DFT results

formula & symmetry & theory & static relative permittivity \\
\hline
MgAs2O6 & C2/m & DFT (PBEsol) & 19.4 \\
Ba4SrO5 & I4/m & r2SCAN meta-GGA & 51.5 \\
AlCrS3 & Cmc21 & r²SCAN+rVV10 and PBEsol+U & 10.0 \\
Cd$_2$Ge$_2$As$_3$P & C2, No. 5 & r²SCAN and r²SCAN+rVV10 & 15.6 \\
In$_5$Ba$_2$As$_5$ & Pnma, No. 62 & r²SCAN and r²SCAN+rVV10 & 21.7 \\
TbTaO4 & P2/c & r2SCAN meta-GGA & 15.4 \\
Mg3FeO4 & Pm-3m & r²SCAN+U, with HSE06's ε∞ & 11.2 \\
Al$_3$Ca$_3$N$_5$ & P$\bar{1}$, No. 2 & r2SCAN meta-GGA & 16.2 \\
SrCaV2O6 & Pmc21 & PBEsol+U & 58.5 \\
bixbyite In$_2$O$_3$ & - & r2SCAN meta-GGA & 10.5 \\
InLuO$_3$ & P6$_3$cm, No. 185 & r2SCAN meta-GGA & 13.2 \\
CaAs$_2$O$_6$ & P$\bar{3}$1m, No. 162 & PBE0 & 9.4 \\